Simulation summary

We ran PBEsol on tetragonal dizirconium silicide (Zr2Si) in I4/mcm ((001) plane strained biaxially by +0.8%) and found that its lowest optical phonon at the zone centre (negative if imaginary) is 146.0 cm⁻¹.